Within GGA-PBEsol, NbAlN2 (I41/amd) is found to have a cell volume V of 153.4 Å³ and a number of atoms in the cell of 16. Within GGA-PBE, AlB2-type HfB2 (P6/mmm) is found to have a cell volume V of 29.88 Å³ and a number of formula units Z of 1. CuPt-ordered GaAlAs2 (R3m) was studied in r²SCAN, where its cell volume V (hexagonal axes) equals 274.0 Å³, its number of formula units Z equals 3 and its volume per atom equals 22.83 Å³. YCoC₂ (Amm2) was studied in OFR2, where its cell volume V equals 94.37 Å³ and its number of atoms in the cell equals 8. Within MACE-MPA-0 (machine-learned potential), manganese aluminum boride MAB phase is found to have a cell volume V of 90.41 Å³ and a number of formula units Z of 2. ScBiO₃ (Cc) was studied in r²SCAN, where its cell volume V equals 550.6 Å³, its number of atoms in the cell equals 40 and its volume per atom equals 13.77 Å³. Within GGA-PBEsol, TaNSe (P2₁/c) is found to have a cell volume V of 172.9 Å³, a number of formula units Z of 4 and a volume per atom of 14.41 Å³. Within r²SCAN, Mg₄Sn₃GeN₈ (P1) is found to have a cell volume V of 213.6 Å³ and a number of formula units Z of 1. Within r²SCAN, ordered In₀.₅Al₀.₅N (Pna2₁) is found to have a cell volume V (16 atoms) of 203.5 Å³. La₇B (R3̄m) was studied in r²SCAN, where its cell volume V (hexagonal axes, 24 atoms) equals 863.3 Å³ and its volume per atom equals 35.97 Å³. Within r²SCAN, Zr19TiSnSb12N3 (P312) is found to have a cell volume V (Z = 1) of 738.7 Å³. Within r²SCAN+U, Fe15O16 (P1) is found to have a cell volume V of 330.2 Å³ and a number of atoms in the cell of 31.